First-principles data

Formula & Symmetry & Functional & Remark & Magnetic moment [μB per formula unit] \\
\hline
tetragonal NbON & No. 109 & SCAN & - & 0.00 \\
tetragonal In$_2$MgGeN$_4$ & No. 82 & r2SCAN+rVV10 & - & 0.00 \\
LiZnGa & Pnma & r²SCAN & - & 0.00 \\
TlTaB2O6 & Pmn21 & GGA-PBE & - & 0.00 \\
BaCdGaF7 & C2/c & HSE & - & 0.00 \\
Y$_2$C electride & No. 166 & GGA-PBE & - & 0.4 \\
YBi2NpO8 & Cmmm & r²SCAN & - & 0.00 \\
trigonal Bi$_2$TlAu$_3$ & No. 156 & GGA-PBE & - & 0.00 \\
cubic InNi$_2$Tm & No. 225 & r²SCAN & 4f moments left out & 0.00 \\
hexagonal Be$_3$Ti$_2$Ge & No. 194 & r²SCAN & the magnetic order is undecided & 1.73 \\
rhombohedral VMgO$_2$ & No. 166 & r2SCAN+U+rVV10 & - & 0.00 \\
AgSc3Ru2Te3 & Imm2 & r²SCAN & - & 0.00 \\
tetragonal ThCaH$_6$ & No. 123 & r2SCANh & - & 0.00 \\
tetragonal SnRh$_2$Fe & No. 139 & HSE & - & 4.23 \\
cubic MnTe & No. 225 & r²SCAN & other calculations of this phase find no net moment & 4.99 \\
hexagonal CuAgEu$_2$Sb$_2$ & No. 187 & GGA-PBEsol & another spin order may be lower & 13.97 \\
tetragonal Lu$_5$As$_3$P & No. 129 & r²SCAN & the magnetic order is undecided & 0.33 \\
orthorhombic Pt$_2$Nb & No. 71 & r²SCAN & - & 0.00 \\
hexagonal Nb$_3$TiO$_6$ & No. 182 & r2SCAN+U & the magnetic order is undecided & 1.0 \\
rhombohedral TiGeTe$_3$ & No. 160 & r2SCAN+D4 & the magnetic order is undecided & 0.09 \\
orthorhombic Al$_7$As$_5$Se$_3$ & No. 26 & r2SCAN+rVV10 & - & 0.00 \\
trigonal ReMoS$_3$Se & No. 156 & LDA & - & 0.04 \\
tetragonal Ti$_2$BiScO$_6$ & No. 123 & r²SCAN & - & 0.00 \\
trigonal Fe$_2$SrBa$_3$O$_9$ & No. 164 & TM & - & 0.00 \\